- Sr6ZnAl2 (Immm, #71): DFT (r2SCAN) occupation n_3d per Zn atom 10, Zn 3d-band center vs. E_F (occupied states) -7.02 eV, occupation n_3p per Al atom 3.2, Al 3p-band center vs. E_F (occupied states) -1.10 eV
- Na2FeH2F8 (C2/m, #12): r²SCAN+U occupation n_3d per Fe atom 5.4, Fe 3d-band center vs. VBM (occupied states) -5.64 eV, occupation n_1s per H atom 0.3, H 1s-band center vs. VBM (occupied states) -5.79 eV, occupation n_2p per F atom 5.6, F 2p-band center vs. VBM (occupied states) -2.34 eV